DFT results

r2SCAN run on Ag6CaGa6 in Immm, no. 71 finished: nearest neighbours (Ga–Ga) = 2.63 Å, nearest neighbours (Ag–Ga) = 2.69 Å, nearest neighbours (Ag–Ag) = 2.83 Å, nearest neighbours (Ca–Ag) = 3.23 Å
r2SCAN+rVV10 run on Ce2CsSe5 in Cmcm, no. 63 finished: nearest neighbours (Se–Se) = 2.36 Å, nearest neighbours (Ce–Se) = 2.86 Å, nearest neighbours (Cs–Se) = 3.71 Å
r2SCAN run on Cu2Ir2Ni7 in P-1, no. 2 finished: nearest neighbours (Ni–Ni) = 2.45 Å, nearest neighbours (Ni–Cu) = 2.47 Å, nearest neighbours (Ni–Ir) = 2.51 Å
r2SCAN run on mäkinenite (nickel selenide) finished: nearest neighbours (Ni–Se) = 2.38 Å